| Formula | Method | Remark | Result |
|---|---|---|---|
| Ibam SiSe2(010) on I4/m Ba2CaWO6(110) | r²SCAN+rVV10 | - | work of separation 0.31 J/m²; shortest distance across 2.84 Å; interface dipole 0.76 eV |
| film of orthorhombic Ba₃P₄ (100) on TiO₂ (100) [P4₂/mnm], lattice match 2 | r²SCAN+rVV10 | - | work of separation 0.960 J/m²; shortest distance across 2.66 Å; interface dipole -2.66 eV |
| film of triclinic In₄Sn₃O₁₂ (001) on rhombohedral RhF₃ (0001) | r²SCAN+rVV10 | - | work of separation 1.98 J/m²; shortest distance across 1.93 Å; interface dipole -1.36 eV |
| In (101)/CaO (001) (rock salt structure) | r²SCAN+rVV10 | this method failed a lab check: a work of adhesion's change between two substrates | work of separation 0.64 J/m²; work of adhesion (at most twice the metal's surface energy) 0.64 J/m²; contact angle 76 degrees |
| film of body-centered cubic Na (110) on hexagonal VB₂ (101̄2), lattice match 2 | r²SCAN+rVV10 | - | work of separation 1.54 J/m²; shortest distance across 2.47 Å; contact potential -2.20 eV |
| Pmn21 Cu2MgSiS4(110) on R-3m AgScO2(01-12) | r²SCAN+rVV10 | - | work of separation 0.754 J/m²; shortest distance across 2.07 Å; interface dipole 1.06 eV |
| film of 6H SiC (0001)B on orthorhombic MgB₇ (001) | r²SCAN+rVV10 | - | work of separation 4.72 J/m²; shortest distance across 1.59 Å; interface dipole 1.01 eV |
| CuZn (110)/Ti-terminated TiB₂ (0001) (aluminium diboride structure) | r²SCAN+rVV10 | - | work of separation 4.09 J/m²; work of adhesion (at most twice the metal's surface energy) 3.23 J/m²; contact angle 0 degrees; spacing 2.14 Å |
| film of orthorhombic YGe (111) on trirutile-type MgTa₂O₆ (101) | r²SCAN+rVV10 | this method failed a lab check: work of separation | work of separation 1.32 J/m² |
| film of cubic YMg (100) on trigonal SiTe₂ (011̄1), lattice match 4 | r²SCAN+rVV10 | - | work of separation 2.94 J/m²; shortest distance across 2.89 Å; contact potential -1.61 eV |
| film of tetragonal Mn₃Ga (100) on cubic LaAlO₃ (100) | r²SCAN+rVV10 | this method failed a lab check: work of separation | work of separation 1.96 J/m² |
| Fm-3m ScSb(100) on P4/nmm LaCuOSe(102) | r²SCAN+rVV10 | this method failed a lab check: work of separation | work of separation 1.22 J/m² |
| film of InSe (0001) [P6₃/mmc] on hexagonal Al₅C₃N (0001) | r²SCAN+rVV10 | - | work of separation 0.326 J/m²; shortest distance across 3.16 Å; interface dipole 0.100 eV |
| Im-3m V(110) on P-3m1 La2O3(0001) | r²SCAN+rVV10 | this method failed a lab check: work of separation | work of separation 1.99 J/m² |
| Cu3Au(111) on BiOCl(001) (matlockite structure) | r²SCAN+rVV10 | this method failed a lab check: a work of adhesion's change between two substrates | work of separation 0.42 J/m²; work of adhesion (at most twice the metal's surface energy) 0.42 J/m²; contact angle 138 degrees |
| film of orthorhombic MoO₃ (100) on cubic PbTe (110) | r²SCAN+rVV10 | - | work of separation 0.308 J/m²; shortest distance across 2.65 Å; interface dipole 1.57 eV |
| film of cubic NaF (100) on tetragonal Zr₃GeO₈ (001) | r²SCAN+rVV10 | - | work of separation 0.518 J/m²; shortest distance across 2.14 Å; interface dipole -1.89 eV |
| film of hexagonal CdS (112̄0) on tetragonal RuIn₃ (100) | r²SCAN+rVV10 | - | work of separation 1.14 J/m²; shortest distance across 2.52 Å; interface dipole 0.34 eV |
| I-42d MgGeP2(110) on I-42d AgAlS2(110) | r²SCAN+rVV10 | - | work of separation 1.60 J/m²; shortest distance across 2.31 Å; interface dipole -0.28 eV |
| film of monoclinic Cu₆Sn₅ (110) on hexagonal WC (101̄0) | r²SCAN+rVV10 | - | work of separation 2.49 J/m²; shortest distance across 2.05 Å; contact potential -1.05 eV |
| film of tetragonal Cu₂CdSnS₄ (001) on tetragonal BaO₂ (001) | r²SCAN+rVV10 | - | work of separation 0.48 J/m²; shortest distance across 2.81 Å; interface dipole 0.57 eV |
| film of body-centered cubic W (110) on body-centered cubic Mo (110) | r²SCAN+rVV10 | - | work of separation 7.23 J/m²; shortest distance across 2.73 Å; contact potential 0.300 eV |
| film of hexagonal Ru (0001) on tetragonal Ba₂ZnN₂ (110) | r²SCAN+rVV10 | this method failed a lab check: work of separation | work of separation 2.01 J/m² |
| film of tetragonal Zr₉S₂ (101) on orthorhombic Cu₃Sn (100) | r²SCAN+rVV10 | - | work of separation 2.98 J/m²; shortest distance across 2.60 Å; contact potential -1.21 eV |